Simulation summary

monoclinic Pt4Si3As [P21], (100) facet, slab: large by BEEF-vdW, on RPBE's structures => H adsorption energy (BEEF-vdW) -0.61 eV, adsorption energy ΔE_ads of CO calculated with the BEEF-vdW functional -0.43 eV, BEEF-vdW adsorption energy difference E_ads(H) − E_ads(CO) -0.19 eV